First-principles data

Ag2Ga2Se3S (space group C2, No. 5); DFT-r2SCAN; cell volume (16 atoms) 382.2 Å³
AlB2-type tantalum diboride (space group P6/mmm, No. 191); HISS+SOC; cell volume (3 atoms) 26.89 Å³